compound & functional & valence offset (film less substrate) [eV] & conduction offset (film less substrate) [eV] \\
\hline
MgCO$_{3}$ (10-14) (R-3c) on CuBSe$_{2}$ (110) (I-42d) & r²SCAN+rVV10 with HSE06 band edges & -3.76 & 1.04 \\